Formula	Symmetry	Functional	Result
Ta5Nb2Ni6	R-3m	r²SCAN	volume of the unit cell (hexagonal axes, 39 atoms) 556.1 Å³; volume per atom 14.26 Å³
Ag5Br4F	I4/mmm	GFN1-xTB (tight binding)	unit cell volume (Z = 2) 491.7 Å³
N5Sc4Y	I4/mmm	PBEsol	cell volume V (Z = 2) 237.5 Å³
Hg3BN3	P4/mmm	r²SCAN	conventional cell volume 101.1 Å³; number of atoms in the cell 7
C3Ge2Si2Sn3	Cm	MACE-MPA-0 (machine-learned potential)	cell volume V 349.2 Å³; number of atoms in the cell 20
AsNaZn	P4/nmm	PBE	unit cell volume (6 atoms) 125.3 Å³; volume per atom 20.89 Å³
B1 cadmium(II) telluride	-	r²SCAN+D4	unit cell volume 222.5 Å³; number of formula units Z 4; volume per atom 27.81 Å³
GeO8Ta3	I-42m	MACE-MPA-0 (machine-learned potential)	volume of the conventional unit cell 279.1 Å³; number of atoms in the cell 24; volume per atom 11.63 Å³
dilithium oxide	P-3	r²SCAN	unit cell volume 69.66 Å³; number of atoms in the cell 9
rock-salt CaO	Fm-3m	LDA	unit cell volume 105.1 Å³; number of atoms in the cell 8
CNTaV	P3m1	SevenNet-0 (machine-learned potential)	unit-cell volume (4 atoms) 41.40 Å³
As3CsZn4	P4/mmm	PBE	volume of the unit cell (Z = 1) 192.8 Å³
NNi8	Fm-3m	SevenNet-l3i5 (machine-learned potential)	cell volume (36 atoms) 376.1 Å³
CuC6N5H4	P-1	r²SCAN+rVV10	volume of the unit cell 318.7 Å³; number of atoms in the cell 32
ClF7Ge2	R3m	r²SCAN+D4	volume of the conventional unit cell (hexagonal axes) 547.2 Å³; number of formula units Z 3
Br2ClIn	P1	PET-MAD-S 1.6+D3(BJ) (machine-learned potential)	cell volume 237.9 Å³; number of formula units Z 2; volume per atom 29.74 Å³